Calculations on Ga(010) on a ZrO2(100) (polar orthorhombic hafnia structure) substrate with r²SCAN+rVV10 (remark: this method failed a lab check: a work of adhesion's change between two substrates) yield a work of separation (WoS) of 0.85 J m⁻², a work of adhesion Wad (at most 2γ_metal) of 0.85 J m⁻² and a Young's contact angle of 111 degrees.
With DFT-r2SCAN, we obtain for hexagonal Ir2 Pt1 Y3 Zn3 in P-62m, #189 a Vzz(Y) of -3.13 ×10²¹ V/m², an Y quadrupolar asymmetry parameter ηQ of 0.96, a Vzz(Zn) of -1.70 ×10²¹ V/m², a Zn quadrupolar asymmetry parameter ηQ of 0.39, a Zn NQCC (absolute value) of 5.00 MHz and a max. NQR freq. (Zn) of 1.46 MHz.
Calculations on triclinic F6 Fe1 Ti1 in P-1, #2 (at a temperature of 300 K) with r²SCAN+U yield a lattice contribution to the thermal conductivity parallel to a of 2.6 W m⁻¹ K⁻¹, a κL,b of 2.6 W m⁻¹ K⁻¹ and a lattice thermal conductivity along the c axis of 3.1 W m⁻¹ K⁻¹.
Calculations on tetragonal Au4 Ba1 Ge3 in P4/mmm, #123 with DFT-r2SCAN yield a DOS at the Fermi level (SOC included) of 0.41 per eV per atom.
With DFT-r2SCAN, we obtain for rhombohedral La4 N3 S1 in R-3m, #166 a Vzz(S) of 0.76 ×10²¹ V/m², a S quadrupolar asymmetry parameter ηQ of 0.00, a S NQCC (absolute value) of 1.27 MHz and a max. NQR freq. (S) of 0.634 MHz.
With r²SCAN+D3(BJ), we obtain for trigonal C1 N2 Zr6 in P-31m, #162 an electronic DOS in a window of about ±0.4 eV centered on the Fermi energy of 0.748 states/eV per atom.
Calculations on orthorhombic Ga1 Li2 in Cmcm, #63 (-1% uniaxial deformation along [010]) with DFT-r2SCAN yield a lowest ω_opt(Γ) (< 0 if imaginary) of 66.58 cm^-1.
Calculations on monoclinic Ce1 I6 Sr2 in C2/m, #12 with r²SCAN+rVV10 yield a net spin moment of 0.2 Bohr magnetons per atom.
With MS2, we obtain for monoclinic As2 Bi1 Ge2 Mg2 P1 in C2, #5 (remark: doubtful: it includes the strain energy of another functional's geometry) a formation energy per atom of -0.2 eV/atom.
With DFT-HSE06, we obtain for N on Te's site in PtSnTe in Pca21 (remark: further charges may be stable) a (+1/−1) defect level above the top of the valence band of 0.02 eV and a (+1/−1) defect level below the bottom of the conduction band of 0.15 eV.
Calculations on orthorhombic Ca3 Mo1 N4 in Pmn21, #31 with DFT-r2SCAN yield a Psp of 65.3 μC cm⁻², a ferroelectric switching barrier (upper bound) of 135 meV per atom, a polar double-well depth (upper bound) of 135 meV per atom, an upper bound on the ideal switching field of 36.0 MV/cm and a nonpolar reference energy per atom above the polar state of 135 meV per atom.
Calculations on langbeinite-type K2Zn2(SO4)3 with DFT-r2SCAN yield a distance to the convex hull of 1 meV per atom, a cohesive energy Ec of 4.26 eV/atom and a density of 3.38 g/cm3.
With DFT-r2SCAN, we obtain for NbNi4Au in F-43m a reflection dip wavelength λ_dip of 580 nm and a reflectance at the dip minimum of 55 %.
With DFT-r2SCAN, we obtain for hexagonal B3 Ir2 in P63/mmc, #194 a mean atomic volume of 10 Å3/atom.
Calculations on orthorhombic Mg2 O8 Os1 Pa1 in Cmmm, #65 with DFT-r2SCAN yield a distance to the convex hull of 35 meV per atom, a cohesive energy Ec of 5.87 eV/atom, a density of 6.94 g/cm3 and an energy of formation including the spin-orbit interaction of -2.493 eV/atom.
With DFT-r2SCAN, we obtain for tetragonal Ce1 F5 Li1 in I41/a, #88 a hydrostatic pressure coefficient of the energy gap of 2.2 meV/GPa, a calculated ∂Eg/∂(ln V) of -0.13 eV, a calculated V(∂Eg^dir/∂V) of -0.73 eV and a bulk modulus B of 57.7 GPa.